Calculated properties

## RuBrCl5 [#15]
r2SCAN+rVV10 results
electrons per atom (filled shells, Ru 4d): 6.3
band centre from the valence band top (filled shells, Ru 4d): -3.08 eV
electrons per atom (filled shells, Br 4p): 4.9
band centre from the valence band top (filled shells, Br 4p): -2.04 eV
electrons per atom (filled shells, Cl 3p): 5.2
band centre from the valence band top (filled shells, Cl 3p): -2.77 eV